Calculated properties

AgPS3 (C2/m), holes | HSE06 + spin-orbit coupling | S (600 K, doping 1e+18 cm⁻³) 754 uV/K | S (600 K, doping 1e+19 cm⁻³) 555 uV/K | S (600 K, doping 1e+20 cm⁻³) 357 uV/K | S (600 K, doping 1e+21 cm⁻³) 162 uV/K